[r2SCAN+rVV10] In2Sn3F8 in C2/c, monoclinic: heat of formation = -2.20 eV per atom
[DFT (r2SCAN)] Gd2Hf2O7 in C2/m: heat of formation = -3.68 eV per atom
[optPBE-vdW] Ag2GeS3 in Cc, monoclinic: heat of formation = -0.31 eV per atom [expt.: Ag2GeS3 (Cmc21): formation enthalpy -198 kJ/mol, or -0.342 eV/atom (298 K, EMF)]
[DFT (r2SCAN)] Y2PBi in P4/nmm, tetragonal: heat of formation = -1.11 eV per atom
[hybrid DFT (HSE06)] Sn2Ge3Se6 in C2, monoclinic: heat of formation = -0.24 eV per atom
[DFT (r2SCAN)] Sc2Pd5Ag in Pbam, orthorhombic: heat of formation = -0.82 eV per atom
[r2SCAN+rVV10] CsReCl6 in R-3, rhombohedral: heat of formation = -1.31 eV per atom
[hybrid DFT (HSE06)] Na4Bi2O5 in P-1, triclinic: heat of formation = -1.36 eV per atom
[DFT (r2SCAN)] K2Ni2HfSe4 in P-1: heat of formation = -1.09 eV per atom
[DFT (r2SCAN)] AlB3C3 in R-3c, rhombohedral: heat of formation = -0.03 eV per atom
[DFT (r2SCAN)] Sc5ZrRh6 in Cmmm, orthorhombic: heat of formation = -1.03 eV per atom
[DFT (r2SCAN)] La2Mo3O12 in P-421m: heat of formation = -2.72 eV per atom [expt.: La2Mo3O12 (monoclinic, C2/c): formation enthalpy -4324 kJ/mol]
[DFT (LDA)] ScZrSnN in P-6m2 (remark: doubtful: it includes the strain energy of another functional's geometry): heat of formation = -1.50 eV per atom
[r2SCAN+D3(BJ)-ATM] Ga2ZnGeO6 in R3, rhombohedral: heat of formation = -1.93 eV per atom
[DFT-PBEsol] ordered In0.5Ga0.5S0.5Se0.5 in Pmn2_1, orthorhombic: heat of formation = -0.51 eV per atom
[DFT (r2SCAN)] FeNi2Pt6 in Fmmm, orthorhombic: heat of formation = -0.22 eV per atom
[hybrid DFT (HSE06)] Ti2VC2Si in P3m1, trigonal: heat of formation = -0.86 eV per atom
[DFT (r2SCAN)] Y2Ir5AlB2 in P4/mbm, tetragonal: heat of formation = -0.88 eV per atom
[DFT (r2SCAN)] GeSi2O6 in C2, monoclinic: heat of formation = -2.59 eV per atom
[r2SCANh] Mg7Cd8SnSi16P32 in P-4: heat of formation = -0.37 eV per atom
[DFT (r2SCAN)] Ag2IrO4 in C2/m, monoclinic: heat of formation = -0.50 eV per atom
[DFT (r2SCAN)] YAuZn in P-62m, hexagonal: heat of formation = -0.74 eV per atom
[DFT (r2SCAN)] CrPt6In in P4/mmm, tetragonal: heat of formation = -0.38 eV per atom
[DFT-PBEsol] Co4Ni3 in I4/mmm, tetragonal: heat of formation = 0.00 eV per atom
[DFT (LDA)] r-TiAl2 (remark: doubtful: it includes the strain energy of another functional's geometry): heat of formation = -0.47 eV per atom
[SevenNet-l3i5 (machine-learned potential)] Ca2Ag3Sn in R-3m: heat of formation = -0.36 eV per atom
[DFT (r2SCAN)] Ca2AuN in R-3m: heat of formation = -0.90 eV per atom
[DFT (r2SCAN)] Li4MnSc3S8 in R-3m, rhombohedral: heat of formation = -1.79 eV per atom
[DFT (r2SCAN)] LiGdSe2 in I4_1/amd, tetragonal: heat of formation = -1.91 eV per atom
[rev-vdW-DF2] Ti3RuCoCu in I4/mmm, tetragonal, I4/mmm configuration, 100% heteroatomic pairs (remark: doubtful: it includes the strain energy of another functional's geometry): heat of formation = -0.39 eV per atom
[RPA@r2SCAN] TiMnIrSn in F-43m, cubic: heat of formation = -0.49 eV per atom
[r2SCAN+U] Fe2Cr(PO4)3 in R-3c: heat of formation = -2.25 eV per atom